Simulation summary

Calculations on ZrW7 (space group P4/mmm, #123) with r²SCAN yield a spectral width of the hyperbolic region of 0.00 eV, a CIELAB chroma of 3, a L* of 80, an a* of 2, a b* component in CIE L*a*b* color space of 2 and a smallest eigenvalue of the plasma frequency tensor of 6.14 eV.
Calculations on interstitial Ca in Ca4Nb2O9 (space group P21/c) with r2SCAN with HSE06 band edges (remark: further charges may be stable) yield a zero-phonon line for hole capture in charge state +1 of 4.14 eV, a reorganisation energy λ for hole capture by a centre of charge +1 of 0.93 eV, a mean phonon energy of the q → q + 1 hole-capture transition with q = +1 of 77 meV, a lower-bound Huang-Rhys factor for capture of a hole by the defect with charge +1 of 12.1, a crossing-point barrier for nonradiative multiphonon hole capture by the center in charge state +1 of 2.75 eV and a vertical emission energy for radiative hole capture by the +1 state of 3.21 eV.
With r²SCAN, we obtain for W (space group P6/mmm, #191) a D(E) averaged from about 0.2 eV below to about 0.2 eV above EF of 1.249 states/eV per atom and a ⟨vF⟩ of 3.678 10⁵ m/s.
With HSE, we obtain for LaY4Ag (space group P4/mmm, #123) a lowest zone-center optical phonon frequency (negative if imaginary) of 43.95 cm-1.
With r2SCAN with HSE06 band edges, we obtain for a substitutional chlorine impurity at the oxygen site (ClO) in In(SeO3)(OH) (space group P-1, #2) (site 2i at 0.35 0.88 0.31) a zero-phonon line for hole capture in charge state 0 of 3.15 eV, a reorganisation energy λ for hole capture by a centre of charge 0 of 2.05 eV, a mean phonon energy of the q → q + 1 hole-capture transition with q = 0 of 40 meV, a lower-bound Huang-Rhys factor for capture of a hole by the defect with charge 0 of 51.0, a crossing-point barrier for nonradiative multiphonon hole capture by the center in charge state 0 of 0.15 eV and a vertical emission energy for radiative hole capture by the 0 state of 1.09 eV.
With HSE, we obtain for Bi2Ge2O7 (space group C2/m, #12) a calculated VBM–CBM gap of 3.16 eV.
With r²SCAN, we obtain for Y2Mg15Zn2 (space group R-3m) a ρλ along the worst axis of 26.3 ×10⁻¹⁶ Ω m².
With r2SCAN with spin–orbit coupling, we obtain for p-type conduction in K5CuSb2 (space group R-3m, #166) (remark: The undoped crystal's own electrons and holes change the coefficient by 10 μV/K or more up to 10¹⁸ per cm³ at 900 K, and the second set's often at heavier doping and lower temperature too. Those values hang on the gap, and on giving electrons and holes the same relaxation time. r2SCAN usually makes a gap too narrow. HSE06 gives these bands a gap of 1.34 eV) a maximum S²σ/τ at 300 K for abs(S) ≥ 100 μV/K of 5.9 ×10¹⁰ W/(m K² s).